Simulation summary

According to DFT-r2SCAN, PoGa₂S₄ (I4/m, #87) has a unit-cell volume of 348.3 Å³, a number of formula units Z of 2 and a volume per atom of 24.88 Å³.
According to PET-OMat-S (machine-learned potential), GeHf₅N₈ (I4̄, #82) has a unit-cell volume (28 atoms) of 412.7 Å³ and a volume per atom of 14.74 Å³.
At the r2SCAN+U level, Ba₃Ni₂O₁₂P₂ (C2/m, #12) shows a unit-cell volume (Z = 4) of 1058 Å³.
According to revPBE, AuRbC₂N₂ (R3̄, #148) has a unit-cell volume (hexagonal axes, Z = 9) of 1581 Å³.
At the rev-vdW-DF2 level, CuGeSSe (Pmn2₁, #31) shows a unit-cell volume of 170.1 Å³ and a number of formula units Z of 2.
At the DFT-r2SCAN level, Cd4S3Se (Pmm2) shows a unit-cell volume of 209.7 Å³, a number of atoms in the cell of 8 and a volume per atom of 26.21 Å³.
According to SCAN, AlSb (F4̄3m, #216) has a unit-cell volume of 235.2 Å³ and a number of formula units Z of 4.
At the DFT-PBEsol level, CdPbS2 (R3m) shows a unit-cell volume (hexagonal axes, 24 atoms) of 693.5 Å³.
At the DFT-r2SCAN level, Al₃RhNi₂Zr₃ (P6̄2m, #189) shows a unit-cell volume of 147.3 Å³ and a number of atoms in the cell of 9.
At the DFT (LDA) level, cubic ZnS shows a unit-cell volume of 149.6 Å³ and a number of formula units Z of 4.
At the r2SCAN-L level, HfMoN2 (P-6) shows a unit-cell volume of 139.1 Å³ and a number of atoms in the cell of 12.
At the DFT-r2SCAN level, PbCu2F6 (C2/m) shows a unit-cell volume (Z = 2) of 262.1 Å³ and a volume per atom of 14.56 Å³.